When Rb₂GeBr₃Cl₂I [Cm] is calculated with HSE06 (remark: doubtful: it includes the strain energy of another functional's geometry), the formation energy per atom is -1.2 eV atom⁻¹.
We ran SevenNet-0+D3(BJ) (machine-learned potential) on Na₂SrBe₂F₈ [R-3m] and found that its formation energy per atom is -3.3 eV atom⁻¹.
When Cd₅MgSSe₅ [P3m1] is calculated with PET-MAD-S 1.6 (machine-learned potential), the formation energy per atom is -0.9 eV atom⁻¹.
We ran PET-OMat-S (machine-learned potential) on MnP-type IrSi [Pnma] and found that its formation energy per atom is -0.7 eV atom⁻¹. Measurements on it find a formation enthalpy of -133.89 kJ/mol, or -0.69383 eV/atom.
We ran r²SCAN+rVV10 on Mg₆NPSb₂ [Fm-3m] and found that its formation energy per atom is -0.7 eV atom⁻¹.
When GaTe (gallium(II) telluride) [R3m] is calculated with r²SCAN+D3(BJ), the formation energy per atom is -0.4 eV atom⁻¹. Measurements on GaTe (C2/m) find a formation enthalpy of -78.8 kJ/mol, or -0.40835 eV/atom (298 K, calorimetry).
We ran r2SCAN on Ge₂SiO₆ [Ibam] and found that its formation energy per atom is -2.1 eV atom⁻¹.
When Mn₂Fe₃ [C2/c] is calculated with r2SCAN, the formation energy per atom is 0.2 eV atom⁻¹.